{"formula": "BaLa2O4", "sg": "Fd-3m", "case": "interstitial La", "xc": "r2SCAN with HSE06 band edges", "remark": "further charges may be stable", "(+3/+2) CTL above the VBM [eV]": 4.04, "(+3/+2) CTL below the CBM [eV]": 0.80}
{"formula": "orthorhombic Ag2CdGeS4", "sg": "Pmn21", "case": "silver-on-cadmium antisite", "xc": "r2SCAN with HSE06 band edges", "(0/−1) CTL above the VBM [eV]": 0.11, "(0/−1) CTL below the CBM [eV]": 1.65}